Computed values

When Nb2SiC (P63/mmc) (spin-orbit: if heavy) is calculated with phonons alone in r2SCAN, at 300 K, the electron-phonon resistivity ρ_e-ph at T = 300 K is 18.67 uOhm cm and the electron λ_mfp (300 K, r2SCAN, any SOC correction applied) is 9.1 nm.